{"compound": "Ba2MnTiO5", "space_group": "Ima2", "method": "r2SCANh", "computed minimum direct energy gap [eV]": 2.59, "crystallographic density Dx [g/cc]": 5.81, "signed distance to the hull of all other phases (positive above) [meV per atom]": 41}
{"compound": "CrInCl6", "space_group": "C2", "system": "at 300 K", "method": "r2SCAN+U+rVV10", "grain-interior phonon thermal conductivity parallel to a at 100 nm grain size [W/(m K)]": 3.0, "single-grain lattice thermal conductivity κl (b axis, 100 nm grain) [W/(m K)]": 2.9, "intragranular κ_lat along the c axis (grain size 100 nm) [W/(m K)]": 0.90}
{"compound": "GaZnAu", "space_group": "F-43m", "method": "r²SCAN", "magnetic moment per atom [Bohr magnetons per atom]": 0.00}
{"compound": "W2PrRbO8", "space_group": "C2/c", "method": "r²SCAN", "formation enthalpy [eV per atom]": -2.74}
{"compound": "CaHBr(001)/La4Ti3O12(10-14)", "method": "r2SCAN+rVV10", "work of separation [J/m^2]": 0.454, "shortest interfacial contact distance [Å]": 2.39, "potential step due to the interface dipole [eV]": 1.15}
{"compound": "NbYN2", "space_group": "P6_3/mmc", "method": "HSE06 + spin-orbit coupling", "Seebeck coefficient at zero doping and 300 K with 1/τ(E) ∝ DOS(E) [μV/K]": 552, "Seebeck coefficient at zero doping and 600 K with 1/τ(E) ∝ DOS(E) [μV/K]": 288, "Seebeck coefficient at zero doping and 900 K with 1/τ(E) ∝ DOS(E) [μV/K]": 196}
{"compound": "lithium orthotantalate", "space_group": "P2/c", "system": "electrons", "method": "r2SCAN + spin-orbit coupling", "max. power factor/τ (T = 300 K) [×10¹⁰ W/(m K² s)]": 14, "max. power factor/τ (T = 600 K) [×10¹⁰ W/(m K² s)]": 28, "max. power factor/τ (T = 900 K) [×10¹⁰ W/(m K² s)]": 32}
{"compound": "magnesite (magnesium carbonate)", "space_group": "R-3c", "method": "r²SCAN", "crystallographic density Dx [g/cc]": 3.02, "signed distance to the hull of all other phases (positive above) [meV per atom]": -150, "cohesive energy [eV per atom]": 5.78, "experimental value": "density = 2958 kg/m³ (293 K), cohesive energy = 2725 kJ/mol, or 5.649 eV per atom (standard enthalpy of atomisation)"}